AlSc6YN8 (#65) | r²SCAN | minimum optical phonon frequency ω_min at the Γ point (imaginary modes negative) 125.1 cm^-1
AlCoIrZr (#216) | MACE-MPA-0 (machine-learned potential) | minimum optical phonon frequency ω_min at the Γ point (imaginary modes negative) 157.8 cm^-1
SnLa2MgO6 (#148) | r²SCAN | minimum optical phonon frequency ω_min at the Γ point (imaginary modes negative) -29.34 cm^-1
KNa4H5 (#166) | PET-OMAD-S (machine-learned potential) | minimum optical phonon frequency ω_min at the Γ point (imaginary modes negative) 68.60 cm^-1
Pt4CuIr (#97) | PET-OMat-S (machine-learned potential) | minimum optical phonon frequency ω_min at the Γ point (imaginary modes negative) -33.37 cm^-1
Be2Li3NaS4 (#8), at 2 GPa | r²SCAN | minimum optical phonon frequency ω_min at the Γ point (imaginary modes negative) 105.2 cm^-1
AlCd2LiTe4 (#121) | MACE-MPA-0+D3(BJ) (machine-learned potential) | minimum optical phonon frequency ω_min at the Γ point (imaginary modes negative) 36.98 cm^-1
CdZnLa2Cs2Se6 (#38) | PET-OMat-S+D3(BJ) (machine-learned potential) | minimum optical phonon frequency ω_min at the Γ point (imaginary modes negative) 27.82 cm^-1
GaCuC4N4 (#215), +0.75% [111] uniaxial strain | r²SCAN | minimum optical phonon frequency ω_min at the Γ point (imaginary modes negative) 62.57 cm^-1 | average high-frequency dielectric constant 2.783 | direction-averaged n(0) 1.668 | extraordinary minus ordinary refractive index 0.007
GaGeO3 (#162) | LDA | minimum optical phonon frequency ω_min at the Γ point (imaginary modes negative) 136.8 cm^-1
Zn3Cd3S5Se (#156), at the lattice parameters of Mg3Zn3S5Se | r²SCAN | minimum optical phonon frequency ω_min at the Γ point (imaginary modes negative) 22.10 cm^-1 | average high-frequency dielectric constant 5.622 | direction-averaged n(0) 2.371
Ga3In2P4Sb (#160), +1.6% equibiaxial strain in (0001) | SOGGA | minimum optical phonon frequency ω_min at the Γ point (imaginary modes negative) 36.27 cm^-1
Ti3MoSe6 (R-3) | SevenNet-l3i5 (machine-learned potential) | minimum optical phonon frequency ω_min at the Γ point (imaginary modes negative) 77.94 cm^-1
C3Si5Ge8 (R3m) | GGA-PBEsol | minimum optical phonon frequency ω_min at the Γ point (imaginary modes negative) 43.04 cm^-1
CuPd2Fe (#123), +1.5% [001] uniaxial strain | MACE-MPA-0 (machine-learned potential) | minimum optical phonon frequency ω_min at the Γ point (imaginary modes negative) 100.2 cm^-1
Sn2Ag2Ni (#187), at the lattice parameters of NiCu2Sn2 | GGA-PBEsol | minimum optical phonon frequency ω_min at the Γ point (imaginary modes negative) 96.29 cm^-1